TiNbO4 [I-4m2] by DFT-PBEsol -> volume of the unit cell (Z = 2) 145.6 Å³
Ge1 Li1 Pb1 [No. 194] by DFT (LDA) -> unit-cell volume 130.2 Å³, number of formula units Z 2
Mn2 V1 Zn1 [No. 123] by SevenNet-0 (machine-learned potential) (remark: doubtful: it relaxed to a cell whose proportions differ from the given one's by over 8%) -> volume of the conventional unit cell (4 atoms) 50.56 Å³, volume per atom 12.64 Å³
zinc-blende InP [No. 216] by DFT-PBEsol -> cell volume (Z = 4) 203.2 Å³, volume per atom 25.40 Å³